First-principles data

## monoclinic V$_2$GaInO$_8$ (space group C2/m)
HSE06 results
conventional cell volume: 300.7 Å³
number of atoms in the cell: 24
volume per atom: 12.53 Å³

## tetragonal ZnAg$_4$Sc$_5$ (space group P4/mmm)
HSEsol results
volume of the unit cell: 192.8 Å³
number of formula units Z: 1

## wurtzite indium phosphide (space group P6$_3$mc)
GFN1-xTB (tight binding) results
cell volume (4 atoms): 106.8 Å³

## monoclinic AgCaLiC$_4$ (space group Cm)
r2SCAN results
cell volume (Z = 2): 199.8 Å³

## PbS2 (space group Pa-3)
PBEsol results
unit-cell volume: 322.2 Å³
number of atoms in the cell: 12

## rhombohedral Y$_4$Ba$_3$O$_9$ (space group R$\bar{3}$)
LDA results
volume of the unit cell (hexagonal axes): 784.2 Å³
number of atoms in the cell: 48
volume per atom: 16.34 Å³

## hexagonal niobium phosphide (NbP) (space group P6$_3$/mmc)
PBE results
cell volume V: 63.78 Å³
number of formula units Z: 2

## monoclinic tricalcium tungstate (Ca$_3$WO$_6$) (space group P2$_1$/c)
r²SCAN+rVV10 results
cell volume V (Z = 2): 254.0 Å³

## cubic InSc$_3$O (space group Pm$\bar{3}$m)
LAK results
unit cell volume: 91.35 Å³
number of formula units Z: 1

## LiCuGa2O4 (space group P-6m2)
PBEsol+U results
unit cell volume: 86.92 Å³
number of formula units Z: 1

## monoclinic Al$_4$In$_8$P$_6$SbAs$_5$ (space group Cm)
r2SCAN results
volume of the unit cell (48 atoms): 1233 Å³

## monoclinic In$_3$Ga$_2$ScN$_6$ (space group C2/m)
PET-OMAD-S+D3(BJ) (machine-learned potential) results
unit cell volume (24 atoms): 265.8 Å³